Computed values

Within r2SCAN with HSE06 band edges, Mg on Ga's site in BaGaSnH (P3m1) is found to have an acceptor ionization energy (0/-1) of 0.01 eV and a trap depth Ec − Et (0/-1) of 0.81 eV.
Within hybrid DFT (HSE06), the O self-interstitial (O_i) in copper magnesium oxide (Cu2MgO4) (I4_1/a) is found to have a trap level Et − Ev (+2/+1) of 0.05 eV, a trap depth Ec − Et (+2/+1) of 2.06 eV, a trap level Et − Ev (+1/0) of 0.70 eV and a donor ionization energy (+1/0) of 1.42 eV.
Within DD-RSH-CAM, interstitial H (H_i) in sodium praseodymium telluride (NaPrTe2) (Fd-3m) (remark: 4f levels left out) is found to have a trap level Et − Ev (+1/-1) of 1.10 eV and a trap depth Ec − Et (+1/-1) of 0.77 eV.
Within hybrid DFT (HSE06), F on S's site in Sc2S3 (C2/m) (site 4i at 0.26 0 0.76) is found to have a trap level Et − Ev (+1/0) of 1.90 eV and a donor ionization energy (+1/0) of 0.01 eV.
Within hybrid DFT (HSE06), a Ge dopant on an Al site neighboring a Ti dopant on an Al site (Ge_Al–Ti_Al) in corundum (Al2O3) is found to have a trap level Et − Ev (+2/+1) of 3.61 eV, a trap depth Ec − Et (+2/+1) of 4.49 eV, a trap level Et − Ev (+1/-1) of 5.56 eV, a trap depth Ec − Et (+1/-1) of 2.55 eV, a trap level Et − Ev (-1/-2) of 6.70 eV and a trap depth Ec − Et (-1/-2) of 1.41 eV.
Within r2SCAN with HSE06 band edges, the Al self-interstitial (Al_i) in gallium aluminum phosphide (GaAlP2) (R3m) (remark: further charges may be stable) is found to have a trap level Et − Ev (+1/0) of 2.21 eV and a donor ionization energy (+1/0) of 0.05 eV.
Within hybrid DFT (HSE06), a Li dopant on a Cd site (Li_Cd) in CaAl2Si2-type BaCd2As2 (P-3m1) is found to have an acceptor ionization energy (0/-1) of 0.01 eV and a trap depth Ec − Et (0/-1) of 0.97 eV.
S vacancy in LiAgBi2S4 (P2/m) (site 2m at 0.24 0 0.75) was studied in hybrid DFT (HSE06) (remark: further charges may be stable), where its trap level Et − Ev (+2/0) equals 0.45 eV and its trap depth Ec − Et (+2/0) equals 0.73 eV.
A Se dopant on an As site (Se_As) in strontium zinc arsenide (Sr2Zn2As3) (C2/m) (Wyckoff 4i, at 0.35 0 0.71 in direct coordinates) was studied in hybrid DFT (HSE06), where its trap level Et − Ev (+1/0) equals 0.64 eV and its donor ionization energy (+1/0) equals 0.01 eV.
Within r2SCAN with HSE06 band edges, a Li dopant on a Hg site (Li_Hg) in Ag4HgGe2S7 (Cc) is found to have an acceptor ionization energy (0/-1) of 0.09 eV and a trap depth Ec − Et (0/-1) of 1.53 eV.
A Ca dopant on a Hf site neighboring a Si dopant on a Hf site (Ca_Hf–Si_Hf) in baddeleyite-type HfO2 was studied in PBE0 (remark: the host may rearrange around Ca_Hf–Si_Hf(0)), where its trap level Et − Ev (0/-2) equals 1.95 eV.
Interstitial H (H_i) in orthorhombic Zr2WO4(PO4)2 was studied in hybrid DFT (HSE06), where its trap level Et − Ev (+1/-1) equals 4.18 eV and its trap depth Ec − Et (+1/-1) equals 1.09 eV.
Within hybrid DFT (HSE06), a Mo dopant on a Pb site (Mo_Pb) in lead zirconium titanium oxide (Pb2ZrTiO6) (R3m) (position 3a, x/a = 0, y/b = 0, z/c = 0) is found to have a trap level Et − Ev (+4/+3) of 1.57 eV, a trap depth Ec − Et (+4/+3) of 2.33 eV, a trap level Et − Ev (+3/+2) of 2.10 eV and a trap depth Ec − Et (+3/+2) of 1.80 eV.
Within DD-RSH-CAM, interstitial H in La(CN2)Cl (P21/m) is found to have a trap level Et − Ev (+1/-1) of 3.64 eV and a trap depth Ec − Et (+1/-1) of 1.92 eV.
A B dopant on a Se site (B_Se) in 2H-WSe2 was studied in hybrid DFT (HSE06), where its acceptor ionization energy (0/-1) equals 0.25 eV and its trap depth Ec − Et (0/-1) equals 1.27 eV.
A H vacancy defect (v_H) in C22H14 (P2_1) was studied in hybrid DFT (HSE06), where its acceptor ionization energy (0/-1) equals 2.53 eV and its trap depth Ec − Et (0/-1) equals 0.43 eV.
Within DD-RSH-CAM, an As-on-Ag antisite defect (As_Ag) in K2AgAs3Se6 (P2_1/c) (remark: further charges may be stable) is found to have a trap level Et − Ev (+2/0) of 1.05 eV and a trap depth Ec − Et (+2/0) of 1.51 eV.
Within hybrid DFT (HSE06), a Pm dopant on an Ag site (Pm_Ag) in chalcopyrite AgGaTe2 (remark: further charges may be stable; 4f levels left out) is found to have a trap level Et − Ev (+2/0) of 0.79 eV and a trap depth Ec − Et (+2/0) of 0.49 eV.
Within DFT (r2SCAN), a substitutional B impurity neighboring interstitial Cr (B_Si–Cr_i) in Si-I is found to have a trap level Et − Ev (+1/0) of -0.05 eV.
A H vacancy defect (v_H) in C12H18Br4 (Cc) (position 4a, x/a = 0.39, y/b = 0.4, z/c = 0.06) was studied in hybrid DFT (HSE06) (remark: further charges may be stable), where its trap level Et − Ev (+1/0) equals 0.94 eV, its donor ionization energy (+1/0) equals 4.42 eV, its acceptor ionization energy (0/-1) equals 3.06 eV and its trap depth Ec − Et (0/-1) equals 2.30 eV.
Interstitial F (F_i) in 4H-SiC (P6_3mc) was studied in hybrid DFT (HSE06), where its trap level Et − Ev (+1/-1) equals 0.94 eV and its trap depth Ec − Et (+1/-1) equals 2.20 eV.
Within hybrid DFT (HSE06), a Cl dopant on an O site (Cl_O) in magnesite (MgCO3) (R-3c) is found to have a trap level Et − Ev (+1/0) of 4.67 eV, a donor ionization energy (+1/0) of 2.50 eV, an acceptor ionization energy (0/-1) of 5.56 eV and a trap depth Ec − Et (0/-1) of 1.61 eV.
C on O's site next to In on Ga's site in beta-Ga2O3 (C2/m) was studied in PBE0 (remark: the host may rearrange around C_O–In_Ga(+2)), where its trap level Et − Ev (+3/+2) equals 2.57 eV and its trap level Et − Ev (+2/0) equals 2.70 eV.
Within r2SCAN with HSE06 band edges, an As dopant on a Si site (As_Si) in pseudocubic Si3P4 (P-43m) (remark: further charges may be stable) is found to have a trap level Et − Ev (+1/0) of 0.97 eV and a donor ionization energy (+1/0) of 0.04 eV.